Computed values

BaGeIrO₆ (P312) was studied in r2SCAN and HSE06, where its piezoelectric stress coefficient e_33 maximized over crystal orientation equals 0.31 C/m2, its longitudinal piezoelectric d constant maximised over direction equals 3.0 pC/N, its highest shear-mode piezoelectric charge coefficient equals 5.9 pC/N, its hydrostatic piezoelectric strain coefficient (magnitude) equals 0.0 pC/N, its largest longitudinal open-circuit electric field per unit uniaxial stress equals 20.4 mV m/N and its maximum thickness-mode electromechanical coupling coefficient k_t² equals 0.3 %.